Calculations on BaBi2 (P21/m) with r²SCAN+rVV10 yield an interband ε2 (0.5 eV) of 12, an interband ε2 (0.75 eV) of 13, an interband ε2 (1 eV) of 14, an interband ε2 (1.25 eV) of 23, an interband ε2 (1.5 eV) of 21 and an interband ε2 (2 eV) of 19.

With DFT (r2SCAN), we obtain for La2RhIr3Ga4 (P-4m2) an interband ε2 (0.5 eV) of 45, an interband ε2 (0.75 eV) of 43, an interband ε2 (1 eV) of 33, an interband ε2 (1.25 eV) of 26, an interband ε2 (1.5 eV) of 30 and an interband ε2 (2 eV) of 20.

Calculations on La3Ir2Cu2Ge4 (Immm) with DFT (r2SCAN) yield an interband ε2 (3 eV) of 11 and an interband ε2 (5 eV) of 9.2.

Calculations on Mg2Ir2Sn (C2/c) with DFT (r2SCAN) yield an interband ε2 (3 eV) of 14 and an interband ε2 (5 eV) of 9.5.